When TiO₂(112) (I4₁/amd) covered by SrTiO₃(100) (Pm3̄m) is calculated with r2SCAN+rVV10 with HSE06 band edges, the valence offset (film less substrate) is 2.08 eV and the conduction offset (film less substrate) is 1.83 eV. Experiment gives the interface of SrTiO3 with TiO2 (anatase) a valence band offset of 0.2 eV (TiO2's edge is the higher).
We ran r2SCAN+rVV10 with HSE06 band edges on InAs(110) (F4̄3m) covered by AgInSe₂(110) (I4̄2d) and found that its valence offset (film less substrate) is -0.459 eV and its conduction offset (film less substrate) is 0.133 eV.
When GdTaO₄(001) (P2/c) covered by Ca₂Ta₂O₇(100) (Fd3̄m) is calculated with r2SCAN+rVV10 with HSE06 band edges (remark: 4f levels left out), the valence offset (film less substrate) is 0.65 eV and the conduction offset (film less substrate) is -1.24 eV.
When WS₂(0001) (P6₃/mmc) covered by InSb(111)A (F4̄3m) is calculated with r2SCAN+rVV10 with HSE06 band edges, the valence offset (film less substrate) is 1.04 eV.
We ran r2SCAN+rVV10 on F-43m SiGe(110) on F-43m GaAs(110) (remark: not checked against measurements) and found that its valence offset (film less substrate) is 0.25 eV and its conduction offset (film less substrate) is 0.01 eV.
When PdS(110) (P4₂/m) covered by Rb₂O(110) (Fm3̄m) is calculated with r2SCAN+rVV10 with HSE06 band edges, the valence offset (film less substrate) is 0.43 eV and the conduction offset (film less substrate) is 2.30 eV.
When Ba₃SiO₅(001) (I4/mcm) covered by HfO₂(001) (P4₂/nmc) is calculated with r2SCAN+rVV10 with HSE06 band edges, the valence offset (film less substrate) is -2.45 eV and the conduction offset (film less substrate) is -1.08 eV.
When Si(100) (Fd3̄m) covered by ZnP₂(001) (P4₃2₁2) is calculated with r2SCAN+rVV10 with HSE06 band edges, the valence offset (film less substrate) is -0.587 eV and the conduction offset (film less substrate) is 0.422 eV.
We ran r2SCAN+rVV10 on CdSiAs₂(110) (I4̄2d) covered by AgGaSe₂(110) (I4̄2d), coincidence cell 3 (remark: this method missed its lab check) and found that its valence offset (film less substrate) is -0.33 eV and its conduction offset (film less substrate) is -0.63 eV.
When Si₃Ge(112) (P4̄m2) [diamond structure (110)] covered by ZnSiAs₂(110) (I4̄2d) is calculated with r2SCAN+rVV10 with HSE06 band edges, the valence offset (film less substrate) is -0.329 eV and the conduction offset (film less substrate) is 0.539 eV.
When Sm₂O₂Te(103) (I4/mmm) covered by BeO(101̄0) (P6₃mc) is calculated with r2SCAN+rVV10 with HSE06 band edges (remark: 4f levels left out), the valence offset (film less substrate) is -3.66 eV and the conduction offset (film less substrate) is 3.91 eV.
When GdNbO₄(110) (C2/c) covered by Ba₂ZnAs₂(010) (Ibam) is calculated with r2SCAN+rVV10 with HSE06 band edges (remark: 4f levels left out), the valence offset (film less substrate) is 3.37 eV and the conduction offset (film less substrate) is -0.696 eV.